With DFT (LDA), we obtain for SnHfO (space group No. 156) a unit cell volume (Z = 1) of 58.85 Å³. Calculations on Ca3CdF8 (space group Pm-3m) with PET-MAD-S 1.6 (machine-learned potential) yield a unit-cell volume (12 atoms) of 160.5 Å³. Calculations on Mg7SrO8 (space group No. 156) with r2SCAN+D3(BJ) yield a cell volume V of 203.2 Å³, a number of formula units Z of 1 and a volume per atom of 12.70 Å³. Calculations on NaK2IF2 (space group No. 62) with DFT (r2SCAN) yield a cell volume of 569.3 Å³ and a number of atoms in the cell of 24. With SevenNet-0+D3(BJ) (machine-learned potential), we obtain for YVO4 (space group Cmcm) a cell volume V of 361.8 Å³ and a number of atoms in the cell of 24. Calculations on Ta3WMo2 (space group Amm2) with DFT (PBEsol) yield a cell volume of 197.2 Å³, a number of formula units Z of 2 and a volume per atom of 16.44 Å³. Calculations on RbLiGeF6 (space group P312) with PET-MAD-S 1.6 (machine-learned potential) yield a unit cell volume (Z = 1) of 138.3 Å³. With DFT (PBE), we obtain for Mo2TaWN2 (space group P4mm) a unit cell volume (Z = 1) of 74.12 Å³. Calculations on NbCrO4 (space group No. 63) with PET-OMat-S+D3(BJ) (machine-learned potential) (remark: not the ground state) yield a volume of the conventional unit cell (Z = 4) of 309.2 Å³. Calculations on zvyagintsevite (PbPd3) with BEEF-vdW yield a unit-cell volume of 71.76 Å³ and a number of formula units Z of 1. Calculations on Sn3Hf3N8 (space group No. 166) with DFT (PBE) yield a volume of the unit cell (hexagonal axes) of 570.4 Å³ and a number of atoms in the cell of 42. With DFT (r2SCAN), we obtain for La12Mn5C15 (space group P-62m) a volume of the conventional unit cell (Z = 1) of 568.3 Å³.